Computed values

InAg [Pmma] by HSE → conventional cell volume 82.73 Å³, number of formula units Z 2
ZrGeSb [P4/nmm] by PET-OMat-S (machine-learned potential) → cell volume V 128.2 Å³, number of atoms in the cell 6, volume per atom 21.37 Å³
MnPt14Sn intermetallic [P4/mmm] by MACE-MPA-0 (machine-learned potential) → unit cell volume (Z = 1) 252.8 Å³, volume per atom 15.80 Å³
Ga8P3As5 [R3m] by PET-MAD-S 1.6+D3(BJ) (machine-learned potential) → cell volume V (hexagonal axes) 1030 Å³, number of atoms in the cell 48
BaMg2Cu2 intermetallic [I4/mmm] by GGA-PBEsol → cell volume (Z = 2) 227.2 Å³
Ga8Sb7As [F-43m] by r²SCAN → cell volume V (64 atoms) 1796 Å³
La5Sn4 intermetallic [Pnma] by r²SCAN → unit cell volume (Z = 4) 1214 Å³, volume per atom 33.72 Å³
CoCu2Ca2O2S2 [I4/mmm] by GGA-PBEsol → conventional cell volume (18 atoms) 247.0 Å³, volume per atom 13.72 Å³
fluorite-type NiSi2 by PET-OMat-S (machine-learned potential) → unit cell volume 160.0 Å³, number of formula units Z 4
Cd6SnSiNF [F-43m] by r²SCAN → unit cell volume 804.2 Å³, number of atoms in the cell 40
Ba2Ag3In [Cm] by GGA-PBEsol → cell volume 331.3 Å³, number of formula units Z 2
Sr2AuAl intermetallic [Amm2] by MACE-MPA-0 (machine-learned potential) → unit-cell volume (8 atoms) 255.0 Å³